With r2SCAN+rVV10, we obtain for R-3c Al2O3(01-12) on P3221 SiO2(01-11) a smallest cross-interface atomic separation of 1.65 Å.
Calculations on n-type carriers in ordered Cd0.5Zn0.5Te in P-4m2 with r2SCAN + SOC yield a Seebeck coefficient at 900 K and a carrier concentration of 1e+18 cm⁻³ of -358 μV K⁻¹, a Seebeck coefficient at 900 K and a carrier concentration of 1e+19 cm⁻³ of -178 μV K⁻¹ and a Seebeck coefficient at 900 K and a carrier concentration of 1e+20 cm⁻³ of -87 μV K⁻¹.
Calculations on NaZrS2 in R-3m with r2SCAN meta-GGA yield a compression modulus of 65 GPa.
Calculations on NaMg2NpO6 in R3 with r2SCAN meta-GGA yield a m*_DOS (electrons) of 45 m0, an effective density of states at the conduction band edge at 300 K of 7.6e+21 cm⁻³, a ΔE to next CB of 0.84 eV, a hole effective mass of 3.8 m0, a density-of-states mass m_d* for holes of 14 m0 and an effective valence band density of states (300 K) of 1.3e+21 cm⁻³.
With r2SCAN meta-GGA, we obtain for amorphous Si oxynitride with 40% N (remark: a learned potential made the glass) a DC dielectric constant of 5.93.
Calculations on U2AsN2 in P-3m1 with r2SCAN meta-GGA yield a compression modulus of 132 GPa.
Calculations on La3YIr2 in C2/m with r2SCAN meta-GGA yield a magnetic moment per atom of 0.0 Bohr magnetons per atom.
Calculations on V3SBr7 in Cm with HSE06 hybrid DFT yield a theoretical band gap E_g of 2.1 eV.